At the r²SCAN+U level, FeV3O8 in C2 shows a ΔE_hull of 91 meV per atom and a mass per unit volume of 2.07 g/cc.
At the r²SCAN+rVV10 with HSE06 band edges level, the BAs(110) (F-43m)/Ga2AsP(100) (P-4m2) [zincblende (110)] heterojunction shows a valence band offset of BAs with respect to Ga2AsP of 0.12 eV and a conduction band offset of BAs with respect to Ga2AsP of 0.12 eV.